Simulation summary

1. Mg6Zn7 [R-3m]: r²SCAN (remark: metallic, and in good metals electrons carry most of the heat) B/G 1.96, speed of longitudinal sound waves 4.87 km s⁻¹, shear-wave speed cs 2.68 km s⁻¹, mean sound speed 2.99 km s⁻¹, T_Debye 345 K, minimum lattice thermal conductivity 0.86 W/mK
2. Bi1 H1 S2 [C2/m]: HSE06+D3(BJ) hole effective mass (harmonic mean over directions) 0.229 m_e, highest phonon frequency at q = 0 for the cell used in the calculation 2641 1/cm
3. Ba1 Pd5 [P6/mmm]: WC+SOC theoretical Eg 0.0 eV
4. Rb2HgTcCl6 [C2/m]: r2SCAN+rVV10 shifted to the HSE06 gap theoretical absorption onset relative to the band gap 0.13 eV, lowest photon energy with direct absorption coefficient α_dir ≥ 10 μm⁻¹ 2.62 eV, α_direct at λ = 589 nm 0.00 per μm, limiting efficiency of a 0.5-micrometre-thick solar cell based on the direct absorption spectrum 10.3 %
5. Ca1 P4 Si2 Sr1 [I-4]: r²SCAN powder d_eff 20.7 pm/V, largest second-harmonic generation d coefficient for all-parallel polarisations 28.3 pm/V, nonlinear optical Miller delta δM 0.047 pm/V
6. Au3 Cu4 [I4/mmm]: r²SCAN average Bader volume per Cu atom 11.2 Å^3, average Bader volume per Au atom 18.1 Å^3
7. Cd1 O4 S1 [Cmcm], N(O) (2-fold site), 1 out of 24: r²SCAN net magnetic moment of the simulation cell (spin only) 1 Bohr magnetons, highest spin magnetic moment among all atomic sites 0.550 Bohr magnetons
8. KCa4(BO3)3 [Ama2], electrons: HSE06 + spin-orbit coupling thermoelectric power at 300 K and a carrier density of 1e+18 cm⁻³ -411 μV/K, thermoelectric power at 300 K and a carrier density of 1e+19 cm⁻³ -220 μV/K, thermoelectric power at 300 K and a carrier density of 1e+20 cm⁻³ -70 μV/K